Task: estimate the DFT (LDA) result for AlPd₂ (space group Pnma).
Answer: D(E) averaged from about 0.4 eV below to about 0.4 eV above EF 0.370 states/eV per atom

Task: estimate the HISS result for neutral oxygen in an interstitial position in Ga₄CuPt₂Ba (space group R3̄m) (32 atoms per supercell).
Answer: D(E) averaged from about 0.4 eV below to about 0.4 eV above EF 0.309 states/eV per atom

Q: What does BLYP give for neutral nitrogen in an interstitial position in CuZrSc₄ (space group P4/mmm) (24 atoms per supercell)?
A: The D(E) averaged from about 0.4 eV below to about 0.4 eV above EF is 1.273 states/eV per atom.

Task: estimate the DFT (r2SCAN) result for Ni₆PdSi₄ (space group P3m1) (in the PdNi₆Ge₄ lattice).
Answer: D(E) averaged from about 0.4 eV below to about 0.4 eV above EF 0.536 states/eV per atom

Task: estimate the DFT (LDA) result for MgPd2Cu (space group C2/m).
Answer: D(E) averaged from about 0.4 eV below to about 0.4 eV above EF 0.230 states/eV per atom

Task: estimate the DFT (PBEsol) result for substitutional cadmium on the gold site in In₃Au₃Pd₂ (space group P31m) (1-in-9 replacement) (remark: doubtful).
Answer: D(E) averaged from about 0.4 eV below to about 0.4 eV above EF 0.258 states/eV per atom

Q: What does r²SCAN+SOC give for Cd substituting for Zr in beta-ZrSi (space group Cmcm) (25% Cd)?
A: The D(E) averaged from about 0.4 eV below to about 0.4 eV above EF is 0.425 states/eV per atom.

Task: estimate the hybrid DFT (HSE06) result for substitutional indium on the tin site in SnNb₄C₂P (space group P6̄m2) (1-in-4 replacement).
Answer: D(E) averaged from about 0.4 eV below to about 0.4 eV above EF 0.353 states/eV per atom